First-principles data

## YAlSn2 (P4/mmm, no. 123)
r2SCAN results
bulk modulus K: 67 GPa

## Ba3TiS5 (I4/mcm, no. 140), (100)-oriented surface, top layer Ba, then 2 S, from the bulk band edges
r²SCAN+rVV10 results
surface ionization potential (IP): 4.5 eV

## La2MgZnS5 (Cmc2_1, no. 36)
r2SCAN results
La rms displacement from equilibrium along a, ⟨u_a²⟩^(1/2), at 298 K: 0.073 Å
r.m.s. amplitude of vibration of lanthanum parallel to the b axis at 298 K: 0.088 Å
u_rms of La along c at 298 K: 0.090 Å
Mg rms displacement from equilibrium along a, ⟨u_a²⟩^(1/2), at 298 K: 0.108 Å
r.m.s. amplitude of vibration of magnesium parallel to the b axis at 298 K: 0.096 Å
u_rms of Mg along c at 298 K: 0.102 Å

## Zn6Se5O (P31m)
PBEsol results
calculated electronic band gap: 0.6 eV

## Sr3Ta2O8 (C2/c, no. 15)
r2SCAN results
average QTAIM atomic volume of Sr: 17.4 Å^3
average QTAIM atomic volume of Ta: 9.8 Å^3
average QTAIM atomic volume of O: 15.9 Å^3

## Ag2F5 (P-1), at 300 K
r2SCAN results
lattice contribution to the thermal conductivity: 1.2 W/m-K
isotopically pure lattice thermal conductivity: 1.2 W/m-K
κ_lat (grain size 100 nm): 1.2 W/m-K
phonon thermal diffusivity D_ph: 0.46 mm²/s
ρc_v: 2.58 MJ/(m³ K)
mode-heat-capacity-weighted average anharmonic linewidth as a percentage of frequency: 6.1

## Co4PtNi (P6/mmm, no. 191), P = 12 GPa
MS-B86bl results
calculated electronic band gap: 0.0 eV

## chalcopyrite AgGaS2, (110) biaxial strain, ε = +0.8%
RS-DDH results
calculated direct band gap: 2.148 eV
expt.: unstrained AgGaS2 (I-42d): band gap = 2.76 eV (298 K)

## BaAu4Sn (Cmcm, no. 63)
r2SCAN results
Ba 5d contribution to N(E_F) in states per eV per Ba atom: 0.20
Au 5d contribution to N(E_F) in states per eV per Au atom: 0.040
Sn 5s contribution to N(E_F) in states per eV per Sn atom: 0.070
Sn 5p contribution to N(E_F) in states per eV per Sn atom: 0.30

## BaNpCl6 (R-3)
r²SCAN+rVV10 results
atomic volume: 32 A^3/atom

## monolayer WSe2 on TaN(110)
r²SCAN+rVV10 with HSE06 band edges results
remark: this method failed a lab check: a barrier's change between two contacts, against spectra
n-type Schottky barrier height: 0.544 eV
p-type Schottky barrier height: 1.21 eV

## Ba2UO2(PO4)2 (C2/m)
r2SCAN results
remark: elastically unstable
elastic constant C44: 11.2 GPa
elastic constant C55: 21.5 GPa
elastic constant C66: 3.6 GPa
elastic constant C15: -5.3 GPa
elastic constant C25: -0.3 GPa
elastic constant C35: -6.4 GPa

## BaVAsO6 (P-31m, no. 162)
LDA+U results
calculated electronic band gap: 2.0 eV

## Ba5OS4 (R-3m, no. 166), temperature: 900, bands: hse06, carriers: electrons, doping: 19
perturbation theory (r²SCAN) results
high-frequency dielectric constant used as input to AMSET: 4.4

## WPd5Ag2 (I4/mmm)
r2SCAN results
⟨q_Bader⟩(W): 1.17 e
⟨q_Bader⟩(Pd): -0.26 e
⟨q_Bader⟩(Ag): 0.06 e

## MgZrCo (Cmcm, no. 63)
r2SCAN results
maximum spin moment within an atomic sphere: 0.92 μ_B

## RbK2TcO4 (I-42m, no. 121)
r2SCAN results
distance to the convex hull: 10 meV/atom
cohesive energy: 4.22 eV atom⁻¹
theoretical density: 3.52 g cm⁻³

## Mg2Sn3ZnO6 (Pm, no. 6)
rev-vdW-DF2 results
remark: doubtful
hole eff. mass (directional harmonic avg.): 1.739 m₀

## Ba2MgSn3 (Cm, no. 8)
r2SCAN results
bulk modulus K: 32 GPa

## InGaV2O8 (C2/m, no. 12)
N12 results
atomic volume: 13 A^3/atom

## BaCrF6 (C2/m)
r²SCAN+U results
percent change in lattice parameter a per 1% change in volume: 0.28
percentage b-axis strain at 1% volumetric strain: 0.39
percentage change in lattice constant c for a volume change of 1%: 0.32

## Li2GeO3 (Cmc2_1, no. 36), point defect Sb_Ge
HSE06 results
ε(-/+) − E_v: 3.61 eV
E_c − ε(-/+): 2.06 eV

## La2IrSi3 (Fmmm, no. 69)
r2SCAN results
atomic volume: 22 A^3/atom

## Ca3Ga2N4 (C2/m), at 300 K
r2SCAN results
lattice contribution to the thermal conductivity: 9.9 W/m-K
isotopically pure lattice thermal conductivity: 10 W/m-K
κ_lat (grain size 100 nm): 6.2 W/m-K
phonon thermal diffusivity D_ph: 4.3 mm²/s
ρc_v: 2.31 MJ/(m³ K)
mode-heat-capacity-weighted average anharmonic linewidth as a percentage of frequency: 1.6

## Ca3ScAlSi3O12 (Ia-3, no. 206)
r²SCAN+U results
calculated smallest direct gap: 5.17 eV

## CaTiF6 (Fm-3m, no. 225), (110)-oriented surface, top layer 2 F, then CaTiF2, from the bulk band edges
r2SCAN results
surface ionization potential (IP): 9.9 eV

## ScIn3Se6 (Pm, no. 6)
r²SCAN+rVV10 results
theoretical density: 5.32 g cm⁻³
energy above the convex hull of competing phases: 23 meV/atom
cohesive energy: 3.81 eV atom⁻¹

## Fm-3m KCl(110) on R-3m CuInO2(01-12)
r²SCAN+rVV10 with HSE06 band edges results
VBO (KCl − CuInO2): -2.99 eV
CBO (KCl − CuInO2): 1.92 eV

## CaIrGaAl3 (Pmma, no. 51)
r2SCAN results
occupation n_5d per Ir atom: 8.2
centroid of the occupied Ir 5d PDOS (E_F = 0): -3.40 eV
occupation n_4s per Ga atom: 1.1
centroid of the occupied Ga 4s PDOS (E_F = 0): -6.39 eV
occupation n_4p per Ga atom: 2.4
centroid of the occupied Ga 4p PDOS (E_F = 0): -3.33 eV

## NaAlSn2F8 (P-1, no. 2)
r2SCAN results
effective mass of electrons (10° from the normal to the a–c plane): 0.80 m₀
electron effective mass along a direction 12° from [10−1]: 1.2 m₀
electron effective mass along a direction 13° from [101]: 2.6 m₀

## amorphous SiCaOx (Si:Ca = 79:21)
r²SCAN+rVV10 results
remark: a learned potential made the glass
harmonic c_V at 100 K: 0.277 J/g·K
harmonic c_V at 150 K: 0.427 J/g·K
harmonic c_V at 200 K: 0.549 J/g·K
harmonic c_V at 250 K: 0.650 J/g·K
harmonic c_V at 300 K: 0.733 J/g·K
harmonic c_V at 400 K: 0.857 J/g·K

## Sc3HfAl2C2 (P3m1, no. 156), same cell size and shape as Sc3HfSn2C2
LDA results
calculated electronic band gap: 0.0 eV